| formula | space group | theory | Seebeck coefficient along c at zero doping and T = 300 K [uV/K] | Seebeck coefficient along c at zero doping and T = 600 K [uV/K] | Seebeck coefficient along c at zero doping and T = 900 K [uV/K] |
|---|---|---|---|---|---|
| WCoB | Pnma | HSE06 + SOC | 7 | 13 | 20 |